Crystal & Symmetry & Functional & Result \\
\hline
Zr$_{6}$ZnN$_{4}$ & No. 63 & r²SCAN & principal EFG component V$_{zz}$ at the Zn site 2.75 ×10²¹ V/m²; asymmetry parameter of the electric field gradient at Zn 0.01; Zn quadrupolar coupling constant C$_{Q}$ (absolute value) 8.11 MHz; highest Zn NQR frequency 2.43 MHz \\
Pnma Ca$_{2}$SiO$_{4}$(100)/Fm$\bar{3}$m GeTe(110) & - & r²SCAN+rVV10 with HSE06 band edges & valence band offset of Ca$_{2}$SiO$_{4}$ with respect to GeTe -3.57 eV; conduction band offset of Ca$_{2}$SiO$_{4}$ with respect to GeTe 2.08 eV \\
SrTiPt2Zn & I-4m2 & r²SCAN & atomic volume 20.1 Å³/atom \\
BaAlNiGe2 & F222 & HSE & computed energy gap 0.00 eV \\
ZnCu$_{2}$GeS$_{2}$Te$_{2}$ & No. 5 & SevenNet-l3i5+D3(BJ) (machine-learned potential) & E$_{f}$ -0.29 eV/atom \\
Al$_{5}$IrLa & No. 123 & r²SCAN & Bader partial charge averaged over La sites 0.97 e; Bader partial charge averaged over Ir sites -4.99 e; Bader partial charge averaged over Al sites 0.80 e \\
HfSi6 & Cmcm & PET-MAD, harmonic, on a structure that the potential relaxed and DFT didn't & lowest Γ-point optical phonon frequency from a machine-learned potential (negative if imaginary) 45 1/cm; ML-potential frequency of the top Gamma-point phonon excluding the LO shift 525 1/cm; minimum phonon frequency over cell-doubling q-points with a machine-learned interatomic potential (negative values denote imaginary frequencies) 23 1/cm; imaginary soft-mode frequency from an ML potential (most negative value, 0 if none) 0 1/cm; highest phonon wavenumber calculated with a machine-learning force field 525 1/cm; ⟨ω$_{ph}$⟩ (ML potential) 292 1/cm \\
Al$_{7}$Ni$_{4}$Ca$_{3}$ & No. 12 & r²SCAN & G-modulus 45.0 GPa; elastic modulus 115 GPa; Poisson ratio 0.27; mass per unit volume 3.77 g/cm^3; modulus of hydrostatic compression 83.6 GPa; universal elastic anisotropy index 0.54 \\